| compound | symmetry | method | result |
|---|---|---|---|
| Sn$_{3}$F$_{8}$ | No. 14 | r2SCAN+rVV10 | unit cell volume (22 atoms) 330.0 Å³ |
| Au$_{2}$MgSiSeTe$_{3}$ | No. 1 | PET-MAD-S 1.6 (machine-learned potential) | unit cell volume (16 atoms) 484.7 Å³; volume per atom 30.29 Å³ |
| ScHfZr$_{3}$ | No. 8 | optB86b-vdW | unit cell volume (10 atoms) 224.6 Å³ |
| CGeSi4 | Imm2 | PET-MAD-S 1.6 (machine-learned potential) | unit-cell volume 200.3 Å³; number of atoms in the cell 12 |
| Ti$_{4}$PtCu$_{3}$ | No. 25 | PET-OMat-S (machine-learned potential) | cell volume 118.2 Å³; number of formula units Z 1 |
| BiTaNF5 | P21/m | r2SCAN | unit cell volume 219.7 Å³; number of formula units Z 2; volume per atom 13.73 Å³ |
| Y$_{2}$AlGe$_{2}$ | No. 71 | r2SCAN | unit-cell volume 213.3 Å³; number of formula units Z 2 |
| HgZnTeSe | No. 160 | Stillinger-Weber (force field) | unit-cell volume (hexagonal axes) 332.3 Å³; number of atoms in the cell 12; volume per atom 27.69 Å³ |
| B2Al5As4Sb3 | R3m | HSE06 | unit-cell volume (hexagonal axes, Z = 3) 950.7 Å³; volume per atom 22.64 Å³ |
| SiTe | No. 164 | rVV10 | volume of the unit cell 321.6 Å³; number of formula units Z 6; volume per atom 26.80 Å³ |
| Na$_{2}$ZrWN$_{4}$ | No. 82 | r2SCAN | unit cell volume 254.1 Å³; number of formula units Z 2 |
| MgGeN$_{2}$ | No. 156 | SevenNet-l3i5+D3(BJ) (machine-learned potential) | unit cell volume (4 atoms) 48.01 Å³ |
| orthorhombic tridymite (SiO$_{2}$) | No. 20 | PET-OMAD-S (machine-learned potential) | volume of the unit cell 368.4 Å³; number of formula units Z 8 |
| Ag | No. 164 | r2SCAN+rVV10 | cell volume V 789.9 Å³; number of atoms in the cell 43 |
| MgSnF$_{6}$ | No. 225 | r2SCAN | cell volume V (Z = 4) 489.0 Å³ |
| CuFe$_{2}$O$_{4}$ | No. 15 | r2SCAN | unit-cell volume (28 atoms) 291.8 Å³; volume per atom 10.42 Å³ |
| WPtCd | No. 129 | vdW-DF3-opt1 | cell volume 100.4 Å³; number of formula units Z 2 |
| LaYO$_{3}$ | No. 8 | PBE | volume of the unit cell (30 atoms) 463.4 Å³ |
| La4OsI5 | #12 | r2SCAN | unit cell volume 800.0 Å³; number of atoms in the cell 20 |
| Cs2GeI2Cl4 | I4/mmm | r2SCAN+rVV10 | cell volume V 591.3 Å³; number of atoms in the cell 18 |
| Si4O7BrCl | C2/m | r2SCAN | conventional cell volume 2399 Å³; number of atoms in the cell 104; volume per atom 23.07 Å³ |
| Pt2AgAu | P2/m | EAM (force field) | conventional cell volume 62.27 Å³; number of atoms in the cell 4; volume per atom 15.57 Å³ |
| ordered In$_{0.2}$Ga$_{0.8}$Sb | No. 44 | GAM | unit cell volume (20 atoms) 657.3 Å³ |
| α-quartz GeO$_{2}$ | No. 154 | rigid-ion Morse (force field) | unit cell volume (Z = 3) 149.6 Å³ |
| TiRe$_{2}$ | No. 139 | r2SCAN | volume of the unit cell 89.34 Å³; number of atoms in the cell 6 |
| Ge$_{3}$SnO$_{8}$ | No. 10 | r2SCAN | unit cell volume 120.2 Å³; number of formula units Z 1 |
| CsK$_{5}$P$_{2}$ | No. 156 | r2SCAN-L | unit-cell volume 291.4 Å³; number of formula units Z 1 |
| NbV | No. 221 | r2SCAN | unit cell volume 32.10 Å³; number of atoms in the cell 2; volume per atom 16.05 Å³ |
| β-Ti$_{6}$Sn$_{5}$ | - | r2SCAN | unit-cell volume 423.7 Å³; number of formula units Z 2; volume per atom 19.26 Å³ |
| NaGeN | No. 186 | r2SCAN | volume of the conventional unit cell (6 atoms) 86.04 Å³ |
| Fe$_{12}$Pd$_{4}$N$_{3}$ | No. 25 | r2SCAN | volume of the unit cell 223.2 Å³; number of formula units Z 1 |
| La2MnFe2 | C2/m | r2SCAN | volume of the conventional unit cell (Z = 2) 224.0 Å³ |